We ran DFT-PBE on Ta3Nb in Fm-3m, No. 225 and found that its density of electronic states g(E) within roughly 0.4 eV on either side of the Fermi level is 1.353 states/eV per atom, its arithmetic mean of the Voigt and Reuss shear moduli is 59.89 GPa, its Hill-averaged Young's modulus is 162.6 GPa, its ω_max(Γ) of the simulation cell is 183.2 cm⁻¹, its mixing energy relative to Nb and Ta in the Im-3m structure is 0.449 meV per atom and its ν (Hill average) is 0.357.
We ran DFT (LDA) on ScPbS2 in P4/mmm, No. 123 and found that its density of electronic states g(E) within roughly 0.4 eV on either side of the Fermi level is 0.499 states/eV per atom and its mixing energy relative to ScS and PbS in the Fm-3m structure is 276.9 meV per atom.
When PbP in C2/m, No. 12 is calculated with LAK, the density of electronic states g(E) within roughly 0.4 eV on either side of the Fermi level is 0.364 states/eV per atom.
We ran DFT (LDA) on Nb7Au in Im-3m, No. 229 and found that its density of electronic states g(E) within roughly 0.4 eV on either side of the Fermi level is 0.868 states/eV per atom, its arithmetic mean of the Voigt and Reuss shear moduli is 75.16 GPa, its Hill-averaged Young's modulus is 200.8 GPa, its C11 is 304.2 GPa, its C12 is 154.0 GPa and its C44 is 75.21 GPa.
When SnSi3CGe3 in R3m is calculated with DFT-r2SCAN, the density of electronic states g(E) within roughly 0.4 eV on either side of the Fermi level is 0.037 states/eV per atom.
When CaFe2Te4 in Imma is calculated with AM05, the density of electronic states g(E) within roughly 0.4 eV on either side of the Fermi level is 1.179 states/eV per atom and the largest atomic spin magnetic moment is 2.081 Bohr magnetons.
When FeCoSb2PS in Pm, No. 6 (2/2 SL) is calculated with DFT-PBEsol, the density of electronic states g(E) within roughly 0.4 eV on either side of the Fermi level is 0.417 states/eV per atom, the near-EF spin polarization is -18.30 % and the largest atomic spin magnetic moment is 0.804 Bohr magnetons.
When rock-salt NbC in Fm-3m is calculated with WC, the density of electronic states g(E) within roughly 0.4 eV on either side of the Fermi level is 0.347 states/eV per atom.
We ran DFT-PBEsol on NbMoN2 in P-6m2, No. 187 and found that its density of electronic states g(E) within roughly 0.4 eV on either side of the Fermi level is 0.401 states/eV per atom.
We ran DFT-PBEsol on B2 MgAg in Pm-3m and found that its density of electronic states g(E) within roughly 0.4 eV on either side of the Fermi level is 0.284 states/eV per atom and its ω_max(Γ) of the simulation cell is 255.3 cm⁻¹.
We ran MS2 on Ta in Im-3m, No. 229 and found that its density of electronic states g(E) within roughly 0.4 eV on either side of the Fermi level is 1.274 states/eV per atom.
In experiments on Cu (Fm-3m), the shear modulus is 45.5 GPa (polycrystal, 293 K), the Young's modulus is 117 GPa (fcc), the C11 is 168 GPa (fcc, single crystal, 298 K), the C12 is 123 GPa (fcc, single crystal, 298 K) and the C44 is 75.4 GPa (single crystal, 298 K, adiabatic). When Cu in Fm-3m is calculated with DFT-PBEsol, the density of electronic states g(E) within roughly 0.4 eV on either side of the Fermi level is 0.326 states/eV per atom, the arithmetic mean of the Voigt and Reuss shear moduli is 59.13 GPa, the Hill-averaged Young's modulus is 158.5 GPa, the C11 is 205.6 GPa, the C12 is 145.2 GPa and the C44 is 92.49 GPa.
When Sn substituting for Nb in Ti2NbN3 in I4/mmm (1 in 5) is calculated with DFT-r2SCAN, the density of electronic states g(E) within roughly 0.4 eV on either side of the Fermi level is 0.433 states/eV per atom.
We ran LDA (VWN) on L21 VCo2Sn (remark: doubtful) and found that its density of electronic states g(E) within roughly 0.4 eV on either side of the Fermi level is 1.121 states/eV per atom and its near-EF spin polarization is 22.40 %.
We ran DFT-PBEsol on TaSbS5 in Cmcm, No. 63 and found that its density of electronic states g(E) within roughly 0.4 eV on either side of the Fermi level is 0.619 states/eV per atom.
We ran DFT-r2SCAN on a nitrogen substitutional on oxygen (4-fold site) in KNb4O5F in P4/mmm, No. 123 (1 of 15 replaced) and found that its density of electronic states g(E) within roughly 0.4 eV on either side of the Fermi level is 0.249 states/eV per atom.
When Cu2FeSnSe4 in Fmm2 is calculated with DFT-PBEsol, the density of electronic states g(E) within roughly 0.4 eV on either side of the Fermi level is 0.421 states/eV per atom and the largest atomic spin magnetic moment is 3.052 Bohr magnetons.
We ran WC on Be12Co in I4/mmm, No. 139 (ε_biax = -1.5% in the (001) plane, all other strains zero) and found that its density of electronic states g(E) within roughly 0.4 eV on either side of the Fermi level is 0.164 states/eV per atom, its strain energy Es is 4.516 meV per atom and its avg. in-plane stress (+ = tension) is -6.112 GPa.
We ran WC on BeZn2Cu3 in P-3m1, No. 164 and found that its density of electronic states g(E) within roughly 0.4 eV on either side of the Fermi level is 0.240 states/eV per atom.
We ran PBE+D3(BJ) on a phosphorus substitutional on sulfur (site 6 of 6) in Mo3VS6Te2 in P3m1, No. 156 (1 of 18 replaced) and found that its density of electronic states g(E) within roughly 0.4 eV on either side of the Fermi level is 0.268 states/eV per atom, its near-EF spin polarization is -20.03 %, its total spin magnetic moment of the cell is 2.672 Bohr magnetons and its largest atomic spin magnetic moment is 0.774 Bohr magnetons.
When Pt3Sb in I4/mmm, No. 139 is calculated with DFT-PBE, the density of electronic states g(E) within roughly 0.4 eV on either side of the Fermi level is 0.329 states/eV per atom.
We ran DFT-PBEsol on V3Ta2NbC6 in P-6, No. 174 and found that its density of electronic states g(E) within roughly 0.4 eV on either side of the Fermi level is 0.520 states/eV per atom and its mixing energy relative to VTaC2 and VNbC2 in the P-6 structure is 0.353 meV per atom.
We ran DFT-PBEsol on HfTaNb2Si8 in Imm2, No. 44 and found that its density of electronic states g(E) within roughly 0.4 eV on either side of the Fermi level is 0.415 states/eV per atom.
When Ba in I4/mmm, No. 139 is calculated with DFT-PBEsol, the density of electronic states g(E) within roughly 0.4 eV on either side of the Fermi level is 1.403 states/eV per atom, the polarization-averaged intraband plasma energy is 3.028 eV, the Drude ħω_p (ab-plane component) is 3.031 eV, the ħω_p,c is 3.021 eV, the orientation-averaged ρλ product is 22.86 10⁻¹⁶ Ω m² and the ρλ perpendicular to the c-axis is 22.79 10⁻¹⁶ Ω m².